Simulation summary

Calculations on KTlTe in P63/mmc with r2SCAN yield a net magnetic moment μ of 0.00 μB per atom. With r2SCAN, we obtain for LuThCo8B2 in Cmmm a net magnetic moment μ of 0.64 μB per atom. Calculations on TlVOF4 in P4 with r2SCAN yield a net magnetic moment μ of 0.00 μB per atom. With r²SCAN+U, we obtain for Li2CuFeO4 in I-4m2 a net magnetic moment μ of 0.00 μB per atom. Calculations on W in Pm-3n with PBE yield a net magnetic moment μ of 0.00 μB per atom. With HSEsol, we obtain for RbAgHgTe2 in P2/m a net magnetic moment μ of 0.00 μB per atom. With r²SCAN+rVV10, we obtain for La3MgS4 in Pm-3m a net magnetic moment μ of 0.00 μB per atom. Calculations on Mg7Bi in Fm-3m with r²SCAN+rVV10 yield a net magnetic moment μ of 0.00 μB per atom. With r2SCAN, we obtain for FeCoBe4 in F-43m a net magnetic moment μ of 0.70 μB per atom. With r2SCAN, we obtain for Ti6Sb2N in P-3m1 (remark: the magnetic order is undecided) a net magnetic moment μ of 0.03 μB per atom. Calculations on SrCa2Rh in Cmcm with r2SCAN yield a net magnetic moment μ of 0.00 μB per atom. Calculations on Cu3Nb2O8 in P-1 with r2SCAN yield a net magnetic moment μ of 0.00 μB per atom. Calculations on YNi4B4 in P42/nmc with r2SCAN yield a net magnetic moment μ of 0.00 μB per atom. Calculations on BaOsN in P4/mmm with r²SCAN+D3 (remark: the magnetic order is undecided) yield a net magnetic moment μ of 0.00 μB per atom. With r2SCAN, we obtain for La3C14 in C2/m a net magnetic moment μ of 0.00 μB per atom. Calculations on LuMo2Ga4 in I4/mmm with r2SCAN yield a net magnetic moment μ of 0.00 μB per atom. With r2SCAN, we obtain for TbHg in Pm-3m (remark: 4f moments left out) a net magnetic moment μ of 0.00 μB per atom. Calculations on SrZn in P63/mmc with r2SCAN yield a net magnetic moment μ of 0.00 μB per atom. Calculations on K2SiO3 in Cmcm with HSE06 yield a net magnetic moment μ of 0.00 μB per atom. With r2SCAN, we obtain for RuOF2 in C2/c a net magnetic moment μ of 0.00 μB per atom. With r²SCAN+U, we obtain for BaNi2O4 in P6322 a net magnetic moment μ of 0.00 μB per atom. Calculations on K2Zn3SiAs4 in C222 with r²SCAN+rVV10 yield a net magnetic moment μ of 0.00 μB per atom. With HSE06+D3, we obtain for BiAlO3 in R3m a net magnetic moment μ of 0.00 μB per atom. Calculations on CsRbTe2 in P-6m2 with r2SCAN yield a net magnetic moment μ of 0.00 μB per atom. Calculations on CsKAu2 in Fm-3m with r2SCAN yield a net magnetic moment μ of 0.00 μB per atom. With r²SCAN+rVV10, we obtain for Rb4Nb3VO12 in I4mm a net magnetic moment μ of 0.00 μB per atom. With r²SCAN+rVV10, we obtain for NdBi in Fm-3m (remark: 4f moments left out) a net magnetic moment μ of 0.00 μB per atom. With r²SCAN+rVV10, we obtain for YOBr in P4/nmm a net magnetic moment μ of 0.00 μB per atom. Calculations on Tl2PbGeS4 in Cc with r²SCAN+rVV10 yield a net magnetic moment μ of 0.00 μB per atom. Calculations on SrAu2 in Imma with r²SCAN+rVV10 yield a net magnetic moment μ of 0.00 μB per atom. With PBE, we obtain for CrNb3Se6 in P6322 a net magnetic moment μ of 0.30 μB per atom. Calculations on AgVP2S6 in P2/c with r²SCAN+rVV10 yield a net magnetic moment μ of 0.00 μB per atom.